First-principles data

Formula & Symmetry & Theory & Result \\
\hline
B2 TiOs & - & DFT (LDA) & unit cell volume (2 atoms) 28.08 Å³ \\
Pb2Hg2SSe3 & R3m & DFT-PBEsol & conventional cell volume (hexagonal axes) 768.8 Å³; number of formula units Z 3 \\
LaI2 & I4/mmm & DFT-PBE & conventional cell volume 249.0 Å³; number of atoms in the cell 6 \\
BN & P6_3/mmc & rVV10 & cell volume V 36.67 Å³; number of formula units Z 2 \\
NaCl-type HgO & - & rMS-RPBEl & cell volume (Z = 4) 118.8 Å³ \\
LiFe6SiGe3 & R3m & PET-OMat-S (machine-learned potential) & volume of the conventional unit cell (hexagonal axes) 416.4 Å³; number of formula units Z 3; volume per atom 12.62 Å³ \\
TaSe4 & C2/c & r2SCAN+rVV10 & conventional cell volume 961.2 Å³; number of atoms in the cell 40; volume per atom 24.03 Å³ \\
HoEr2CoGe3 & C2/m & DFT-PBE & cell volume V (28 atoms) 567.3 Å³ \\
La2Rh2PdSn3 & Amm2 & SevenNet-l3i5 (machine-learned potential) & unit cell volume 381.4 Å³; number of formula units Z 2; volume per atom 23.84 Å³ \\
Ni7RhCu7Zn13Ge4 & P4mm & r2SCAN+rVV10 & unit cell volume (Z = 1) 392.0 Å³ \\
HfMoSi & Pnma & DFT-PBEsol & unit-cell volume (Z = 4) 194.3 Å³; volume per atom 16.19 Å³ \\
Zr2VCr2N5 & R3m & SevenNet-l3i5 (machine-learned potential) & cell volume V (hexagonal axes, 30 atoms) 301.4 Å³ \\